DFT results

Zr3CoAl3Ge2 (zirconium cobalt aluminum germanide) in P-62m by r2SCAN meta-GGA → E above hull 22 meV per atom, energy of cohesion 5.17 eV atom⁻¹, D(EF) 0.38 per eV per atom, band value of the electronic specific heat coefficient 8.19 mJ/(mol K²), D_calc 6.10 g/cc
Y2Ni4AlGe3 (yttrium nickel aluminum germanide) in P-4m2 by r2SCAN meta-GGA → E above hull 13 meV per atom, energy of cohesion 4.94 eV atom⁻¹, D(EF) 0.55 per eV per atom, band value of the electronic specific heat coefficient 12.9 mJ/(mol K²), D_calc 6.93 g/cc
Co3GaAl2 intermetallic in P4/mmm by PBEsol+DMFT → electronic specific heat coefficient Cel/T 8.004 mJ/(mol K²)
LaMg2Zn2In2 intermetallic in R-3m by r2SCAN meta-GGA → E above hull 36 meV per atom, energy of cohesion 2.51 eV atom⁻¹, D(EF) 0.24 per eV per atom, band value of the electronic specific heat coefficient 3.99 mJ/(mol K²), D_calc 5.55 g/cc
chalcopyrite MgSiAs2 in I-42d by r2SCAN meta-GGA → vibrational entropy S_vib at T = 50 K 11.2 J/(mol K), vibrational entropy S_vib at T = 100 K 35.2 J/(mol K), vibrational entropy S_vib at T = 200 K 79.6 J/(mol K), vibrational entropy S_vib at T = 298 K 112.8 J/(mol K), vibrational entropy S_vib at T = 600 K 178.4 J/(mol K), vibrational entropy S_vib at T = 1000 K 228.4 J/(mol K)
A15 Nb3Au by PBEsol+DMFT → electronic specific heat coefficient Cel/T 21.344 mJ/(mol K²) [experiment: Sommerfeld coefficient 22.84 mJ/(mol K²) (A15)]
Hf4NiZn intermetallic in Cmmm, at the lattice parameters of Hf4PdZn by PBEsol+DMFT → electronic specific heat coefficient Cel/T 6.984 mJ/(mol K²)
LaPdGaAl2, (100) film, about 9 Å thick ({100} on the underlying tetragonal axes), with Tl for the outermost Al by PBEsol+DMFT → electronic specific heat coefficient Cel/T 8.265 mJ/(mol K²)
CoGe4 in P3121 by PBEsol+DMFT → electronic specific heat coefficient Cel/T 2.595 mJ/(mol K²)
Ca2ZrSi4O12 in P21/m by r2SCAN meta-GGA → vibrational entropy S_vib at T = 50 K 19 J/(mol K), vibrational entropy S_vib at T = 100 K 78 J/(mol K), vibrational entropy S_vib at T = 200 K 209 J/(mol K), vibrational entropy S_vib at T = 298 K 321 J/(mol K), vibrational entropy S_vib at T = 600 K 580 J/(mol K), vibrational entropy S_vib at T = 1000 K 802 J/(mol K)
TiTaMoAl intermetallic in F-43m by PBEsol+DMFT → electronic specific heat coefficient Cel/T 1.516 mJ/(mol K²)
Nb2ZnCl6 in C2/m by PBEsol+DMFT → electronic specific heat coefficient Cel/T 14.022 mJ/(mol K²)
Y2TiRuSi2 (yttrium titanium ruthenium silicide) in P-4m2 by r2SCAN meta-GGA → E above hull 64 meV per atom, energy of cohesion 5.57 eV atom⁻¹, D(EF) 0.51 per eV per atom, band value of the electronic specific heat coefficient 7.20 mJ/(mol K²), D_calc 5.48 g/cc
Ba4SiTeI2 in P2/m by r2SCAN+rVV10 → E above hull 15 meV per atom, energy of cohesion 3.91 eV atom⁻¹, D(EF) 0.05 per eV per atom, band value of the electronic specific heat coefficient 0.88 mJ/(mol K²), D_calc 4.56 g/cc, ΔEf with SOC -1.515 eV atom⁻¹
SrScPt2Zn intermetallic in I-4m2 by r2SCAN meta-GGA → E above hull 33 meV per atom, energy of cohesion 4.69 eV atom⁻¹, D(EF) 0.43 per eV per atom, band value of the electronic specific heat coefficient 5.05 mJ/(mol K²), D_calc 9.22 g/cc, ΔEf with SOC -0.936 eV atom⁻¹
RhIr2Al4 in R-3m by r2SCAN meta-GGA → E above hull 37 meV per atom, energy of cohesion 5.84 eV atom⁻¹, D(EF) 0.44 per eV per atom, band value of the electronic specific heat coefficient 7.21 mJ/(mol K²), D_calc 9.57 g/cc, ΔEf with SOC -0.959 eV atom⁻¹
Ta–Ti–Nb–O glass (15.2 at.% Ta, 12.8 at.% Ti, 2.4 at.% Nb and 69.6 at.% O) by r2SCAN+rVV10 (remark: a learned potential made the glass) → S_vib(300 K) 2.31 k_B per atom, energy of zero-point motion 73.0 meV per atom
La2MgZr intermetallic in P4/mmm by r2SCAN meta-GGA → E above hull 130 meV per atom, energy of cohesion 3.75 eV atom⁻¹, D(EF) 1.05 per eV per atom, band value of the electronic specific heat coefficient 9.92 mJ/(mol K²), D_calc 5.45 g/cc
Co3Ni intermetallic in P63/mmc by r2SCAN meta-GGA → E above hull 0.0 meV per atom, energy of cohesion 4.73 eV atom⁻¹, D(EF) 0.50 per eV per atom, band value of the electronic specific heat coefficient 4.68 mJ/(mol K²), D_calc 9.22 g/cc
WRu3O8 (tungsten ruthenium oxide) in C2/m, under 5 GPa pressure by PBEsol+DMFT → electronic specific heat coefficient Cel/T 33.04 mJ/(mol K²)
Sc3AlN4 (scandium aluminum nitride) in Cmmm by PET-OMAD-S (machine-learned potential) → wavenumber of the lowest-lying optical phonon at the Brillouin zone centre (negative if imaginary) 181.0 cm^-1, direction-averaged CLTE at 300 K 9.105 10⁻⁶/K, heat-capacity-weighted average of the mode Grüneisen parameters at 300 K 1.962, Cp at 300 K 150.56 J/(mol K), S(298.15 K) 119.84 J/(mol K)
Y2HfCo9 in R-3m by r2SCAN meta-GGA → E above hull 99 meV per atom, energy of cohesion 4.83 eV atom⁻¹, D(EF) 1.13 per eV per atom, band value of the electronic specific heat coefficient 31.9 mJ/(mol K²), D_calc 8.72 g/cc, ΔEf with SOC -0.072 eV atom⁻¹
Co3Ga intermetallic in Fm-3m by r2SCAN meta-GGA → E above hull 11 meV per atom, energy of cohesion 4.34 eV atom⁻¹, D(EF) 0.76 per eV per atom, band value of the electronic specific heat coefficient 7.16 mJ/(mol K²), D_calc 8.96 g/cc
Cu2In2Te3S in C2 by r2SCAN+rVV10 → vibrational entropy S_vib at T = 50 K 56.0 J/(mol K), vibrational entropy S_vib at T = 100 K 136.0 J/(mol K), vibrational entropy S_vib at T = 200 K 251.2 J/(mol K), vibrational entropy S_vib at T = 298 K 325.6 J/(mol K), vibrational entropy S_vib at T = 600 K 461.6 J/(mol K), vibrational entropy S_vib at T = 1000 K 563.2 J/(mol K)